{"formula": "Rb6OBr4", "sg": "R-3c", "xc": "r2SCAN+rVV10", "energy above the convex hull [meV per atom]": 0.0, "atomization energy per atom [eV atom⁻¹]": 3.02, "crystal density [g cm⁻³]": 3.58}